r²SCAN+U gives BaLaBiNiO6 [P1] a shear modulus of 57.2 GPa, a Young's modulus of 150 GPa, a Poisson ratio of 0.31, a density of 7.67 g/cm³, a hydrostatic bulk modulus of 129 GPa and a universal anisotropy index of 0.15.

r²SCAN gives tetragonal Ag1 N1 Ti2 Zr1 [#123] a magnon bandwidth of 198 meV.

r²SCAN predicts that tetragonal Ga4 Hf1 Nb2 [#139] has a states at the Fermi level of 0.23 per eV per atom.

r²SCAN+SOC gives holes in monoclinic Au3 P11 [#8] (remark: The undoped crystal's own electrons and holes change the coefficient by 10 μV/K or more up to 10¹⁸ per cm³ at 900 K, and the second set's often at heavier doping and lower temperature too. Those values hang on the gap, and on giving electrons and holes the same relaxation time. r2SCAN usually makes a gap too narrow. HSE06 gives these bands a gap of 1.06 eV) a Seebeck coefficient at 600 K (doping 1e+18 per cm³) of 442 μV/K, a Seebeck coefficient at 600 K (doping 1e+19 per cm³) of 253 μV/K and a Seebeck coefficient at 600 K (doping 1e+20 per cm³) of 96 μV/K.

HSE predicts that Lu3AlO6 [Ia-3] has a theoretical band gap of 3.8 eV.

r²SCAN, against HSE06's band edges predicts that a C-for-O substitution in monoclinic Li5 O5 Ta1 [#12] has a peak of the defect's emission of 1.68 eV and a defect's classical barrier to capture of 0.60 eV.

r²SCAN gives trigonal Al1 Ni4 Zn1 Zr2 [#164] a mean Bader charge (Zr) of 1.62 e, a mean Bader charge (Ni) of -1.20 e, a mean Bader charge (Zn) of -0.03 e and a mean Bader charge (Al) of 1.58 e.

r²SCAN gives orthorhombic Ag5 Ba1 Sn2 [#71] a unscreened plasma energy of free electrons of 4.63 eV, a least unscreened plasma energy over polarisations of 4.08 eV, a lowest plasmon of 9.23 eV, a plasmonic quality −ε1/ε2 at 633 nm of 0.36, a sunlight absorbed by an opaque piece of 39 % and a daylight through a 10 nm film of 34 %.

r²SCAN predicts that monoclinic Ga2 Pd3 Sc2 [#12] has a quadrupole coupling size (Ga) of 20.8 MHz and a highest NQR line (Ga) of 10.9 MHz.

r²SCAN+rVV10 with HSE06 band edges gives Sn on In's site in AgIn3P2Te2 [P-4m2] (site 1d at 0 0 0.5, in the growth that favours it most) (remark: further charges may be stable) a formation energy with Fermi level in mid gap of 0.46 eV.

r²SCAN gives monoclinic Au5 Hf1 [#12] a mean Bader charge (Hf) of 1.97 e and a mean Bader charge (Au) of -0.39 e.

HSE gives the Pb 4f7/2 core level of clausthalite (lead selenide) a binding energy from the valence band top of 136.01 eV.